Q: What does HSE06+D3(BJ) give for Ge3Ga3Sb3Se2S (P31m, No. 157)?
A: The V/N is 25 Å³/atom.

Q: What does DFT-r2SCAN give for Mo3ZnSi5 (Fdd2, No. 43)?
A: The net magnetization is 0.0 μB per atom.

Task: estimate the DFT-r2SCAN result for ErRuGe (Pnma, No. 62).
Answer: plasma frequency 3.07 eV, root mean square (RMS) electron velocity on the Fermi surface 2.91 ×10⁵ m/s, ρ0λ product 16.4 ×10⁻¹⁶ Ω m², smallest principal plasma frequency 2.20 eV, ωp,max 3.82 eV and figure of merit ρλ along the optimal transport axis 11.5 ×10⁻¹⁶ Ω m²

Task: estimate the DFT-r2SCAN result for ScHfInGa (P4mm).
Answer: unsigned quadrupole coupling constant (QCC) of Hf 908 MHz, max. NQR freq. (Hf) 195 MHz, indium electric field gradient (Vzz) -12.8 ×10²¹ V/m², EFG asymmetry parameter η at the In site 0.00, unsigned quadrupole coupling constant (QCC) of In 240 MHz and max. NQR freq. (In) 39.9 MHz

Q: What does r2SCAN+U+rVV10 give for Mg4NiO4(OH)2 (P-3m1, No. 164)?
A: The nickel electric field gradient (Vzz) is 0.072 ×10²¹ V/m², the EFG asymmetry parameter η at the Ni site is 0.00, the unsigned quadrupole coupling constant (QCC) of Ni is 0.283 MHz, the max. NQR freq. (Ni) is 0.142 MHz, the hydrogen electric field gradient (Vzz) is 4.62 ×10²¹ V/m² and the EFG asymmetry parameter η at the H site is 0.00.

Q: What does DFT-r2SCAN give for N migration by the interstitial mechanism in ZrO2 (tetragonal, charge +3) (remark: The lowest form's or the saddle's largest moves, in the smaller cell and then in HSE06, add up to over 0.8 Å, so HSE06's value is less sure; this method missed its lab check)?
A: The three-dimensional diffusion barrier is 0.93 eV.

Task: estimate the DFT-HSE06 result for NaCaAsO4 (Pnma, No. 62).
Answer: calculated VBM–CBM gap 5.7 eV

Q: What does DFT-r2SCAN give for VPdAl2 (P4/mmm)?
A: The Bader partial charge averaged over V sites is 0.25 e, the Bader partial charge averaged over Pd sites is -1.74 e and the Bader partial charge averaged over Al sites is 0.74 e.

Task: estimate the DFT-r2SCAN result for ZrTaPd14 (P4/mmm, No. 123).
Answer: enthalpy of formation -0.4 eV per atom

Q: What does r2SCAN with HSE06 band edges give for C_Si in beta-Si3N4 (in the growth that favours it most)?
A: The formation energy in the +1 charge state with the Fermi level at the valence band maximum is 3.94 eV, the formation energy in the 0 charge state with the Fermi level at the valence band maximum is 4.34 eV, the formation energy in the -1 charge state with the Fermi level at the valence band maximum is 8.56 eV and the formation energy in the -2 charge state with the Fermi level at the valence band maximum is 12.93 eV.

Q: What does rev-vdW-DF2 give for NiGaSe2 (I-42d)?
A: The V/N is 21 Å³/atom.

Task: estimate the DD-RSH-CAM result for V_O in PdSeO3 (P21/m, No. 11) (site 4f at 0.3 0.54 0.29).
Answer: charge-state transition level (0/−) referenced to the VBM 3.73 eV and charge-state transition level (0/−) under the CBM 0.75 eV

Task: estimate the DFT-r2SCAN result for NaAgGeF6 (P-31c, No. 163).
Answer: E_hull 17 meV per atom, cohesive energy (E_coh) 3.93 eV per atom and density ρ 4.19 g/cm³

Task: estimate the DFT-r2SCAN result for CaMgCu10 (Pmmm).
Answer: stiffness coefficient c44 43.9 GPa, stiffness coefficient c55 44.9 GPa and stiffness coefficient c66 47.4 GPa

Q: What does PBEsol+DMFT give for BaRuIrGe2 (I-4m2, No. 119)?
A: The calculated VBM–CBM gap is 0.0 eV.

Task: estimate the DFT-r2SCAN result for the (0001) surface of CsK2Sc(PO4)2 (P-3m1) (ending in half a plane of Cs over O).
Answer: specific surface energy 0.4 J m⁻²